DFT results

| compound | symmetry | method | result |
|---|---|---|---|
| Sb2Se3S | Cm, #8 | r2SCAN+D3(BJ) | unit cell volume 329.0 Å³; number of formula units Z 2 |
| BaCaPdZn | R3m | r2SCAN+rVV10 | conventional cell volume (hexagonal axes) 388.7 Å³; number of atoms in the cell 12 |
| WZrTi2N2 (tungsten zirconium titanium nitride) | Amm2, #38 | r²SCAN | unit cell volume 156.7 Å³; number of formula units Z 2 |
| Sb2O2ICl | Cm, #8 | r2SCAN+rVV10 | unit-cell volume 273.7 Å³; number of formula units Z 2 |
| calcite-type cobalt carbonate | - | r2SCAN+U | cell volume (hexagonal axes, Z = 6) 281.1 Å³ |
| skutterudite LaOs4Sb12 | - | rev-vdW-DF2 | unit cell volume 827.6 Å³; number of atoms in the cell 34 |
| face-centered cubic iridium | - | GGA-PBE | volume of the unit cell (4 atoms) 58.10 Å³ |
| cadmium cyanamide | C2/m, #12 | PET-MAD-S 1.6 (machine-learned potential) | volume of the conventional unit cell 105.5 Å³; number of formula units Z 2 |
| AlGa3C2O2 | Fmm2, #42 | HISS | unit cell volume (32 atoms) 373.4 Å³ |
| CdZnO2 (cadmium zinc oxide) | P3m1, #156 | WC | volume of the unit cell 55.68 Å³; number of atoms in the cell 4; volume per atom 13.92 Å³ |
| Be2Hf intermetallic | Cmmm, #65 | r²SCAN | unit cell volume 78.35 Å³; number of formula units Z 2 |
| NbP2O7 | P21 | r²SCAN | unit-cell volume (20 atoms) 282.2 Å³ |
| RhPd8Au2 intermetallic | C2/m, #12 | r²SCAN | unit-cell volume (22 atoms) 337.5 Å³ |
| AgInSn | F-43m | MS-PBEl | conventional cell volume 293.6 Å³; number of atoms in the cell 12; volume per atom 24.46 Å³ |
| AuGe2 (gold germanide) | Pnnm, #58 | r²SCAN | cell volume V 119.2 Å³; number of atoms in the cell 6 |
| InAl3B2N6 | P3m1 | PET-OMat-S (machine-learned potential) | unit cell volume (12 atoms) 119.3 Å³ |